Compound  Space group  Method  Result
Ca2ZrO4  Pbam  r²SCAN  average second-order on-site IFC of Ca atoms 150 N/m; average second-order on-site IFC of Zr atoms 341 N/m; average second-order on-site IFC of O atoms 167 N/m
Zn2GeS4  I-42m, #121  r²SCAN  average second-order on-site IFC of Zn atoms 108 N/m; average second-order on-site IFC of Ge atoms 267 N/m; average second-order on-site IFC of S atoms 155 N/m
technetium dioxide (TcO2)  P2_1/c, #14  r²SCAN  average second-order on-site IFC of Tc atoms 454 N/m; average second-order on-site IFC of O atoms 250 N/m
HfF4  P21/c  r²SCAN  average second-order on-site IFC of Hf atoms 445 N/m; average second-order on-site IFC of F atoms 149 N/m
glaucochroite (CaMnSiO4)  -  r2SCAN+U  average second-order on-site IFC of Ca atoms 143 N/m; average second-order on-site IFC of Mn atoms 136 N/m; average second-order on-site IFC of Si atoms 718 N/m; average second-order on-site IFC of O atoms 262 N/m
intermetallic Zr3Cu  P4/mmm, #123  r²SCAN  average second-order on-site IFC of Zr atoms 118 N/m; average second-order on-site IFC of Cu atoms 47 N/m